First-principles data

At the DFT (r2SCAN) level, ZnScRhO4 (space group Imma) shows an electronic permittivity of 5.41, an ionic permittivity of 7.82, a refractive index of 2.33, a birefringence of 0.157, a reflectance below the gap of 0.159 and an electronic polarisability of 11.3 Å³ per formula unit.
At the r2SCAN+U and HSE06 level, MgV3O8 (space group C2/c) shows an electronic permittivity of 4.01, an ionic permittivity of 6.69, a refractive index of 2.00, a birefringence of 0.061, a reflectance below the gap of 0.111 and an electronic polarisability of 17.8 Å³ per formula unit.
According to hybrid DFT (HSE06), Cu2B2Se3S (space group C2) has an electronic permittivity of 7.62, a refractive index of 2.76, a birefringence of 0.060, a reflectance below the gap of 0.219 and an electronic polarisability of 21.2 Å³ per formula unit.
According to hybrid DFT (HSE06), magnesium bromide (MgBr2) (space group P-3m1) has an electronic permittivity of 3.23, a refractive index of 1.80, a birefringence of 0.086, a reflectance below the gap of 0.081 and an electronic polarisability of 8.09 Å³ per formula unit.
According to r2SCAN+U and HSE06, Ba2Cu2VF12 (space group P-1) has an electronic permittivity of 2.52, an ionic permittivity of 7.78, a refractive index of 1.59, a birefringence of 0.029, a reflectance below the gap of 0.051 and an electronic polarisability of 18.4 Å³ per formula unit.
At the hybrid DFT (HSE06) level, Zn2GeF6 (space group P-31m) shows an electronic permittivity of 2.70, a refractive index of 1.64, a birefringence of 0.002, a reflectance below the gap of 0.059 and an electronic polarisability of 9.95 Å³ per formula unit.
According to DFT (r2SCAN), YMgGaS4 (space group Imma) has an electronic permittivity of 5.91, an ionic permittivity of 7.28, a refractive index of 2.43, a birefringence of 0.010, a reflectance below the gap of 0.174 and an electronic polarisability of 22.5 Å³ per formula unit.
At the hybrid DFT (HSE06) level, NaBN2H6 (space group P21/c) shows an electronic permittivity of 2.38, a refractive index of 1.54, a birefringence of 0.032, a reflectance below the gap of 0.046 and an electronic polarisability of 6.72 Å³ per formula unit.
At the hybrid DFT (HSE06) level, Y4O4S3 (space group Amm2) shows an electronic permittivity of 5.17, a refractive index of 2.27, a birefringence of 0.480, a reflectance below the gap of 0.151 and an electronic polarisability of 25.8 Å³ per formula unit.
At the HSE06+D3 level, magnesium niobate (MgNb2O6) (space group Pbcn) shows an electronic permittivity of 4.30.
According to hybrid DFT (HSE06), Ba2MgIrO6 (space group Fm-3m) has an electronic permittivity of 5.18, a refractive index of 2.28, a birefringence of 0.000, a reflectance below the gap of 0.152 and an electronic polarisability of 18.3 Å³ per formula unit.
At the r2SCAN+rVV10 and HSE06 level, SrCaMnSe3 (space group Cmcm) shows an electronic permittivity of 5.26, an ionic permittivity of 5.91, a refractive index of 2.29, a birefringence of 0.076, a reflectance below the gap of 0.154 and an electronic polarisability of 21.9 Å³ per formula unit.
At the hybrid DFT (HSE06) level, Sr2CaF7 (space group C2/m) shows an electronic permittivity of 2.74, a refractive index of 1.65, a birefringence of 0.401, a reflectance below the gap of 0.061 and an electronic polarisability of 12.3 Å³ per formula unit.
According to hybrid DFT (HSE06), Sr6Te5Se (space group C2/m) has an electronic permittivity of 5.24, a refractive index of 2.29, a birefringence of 0.001, a reflectance below the gap of 0.153 and an electronic polarisability of 60.2 Å³ per formula unit.
At the hybrid DFT (HSE06) level, orthorhombic calcium hafnate shows an electronic permittivity of 3.86, a refractive index of 1.96, a birefringence of 0.014, a reflectance below the gap of 0.106 and an electronic polarisability of 7.40 Å³ per formula unit.
At the hybrid DFT (HSE06) level, TaRhGe (space group F-43m) shows an electronic permittivity of 16.4, a refractive index of 4.05, a birefringence of 0.000, a reflectance below the gap of 0.365 and an electronic polarisability of 10.4 Å³ per formula unit.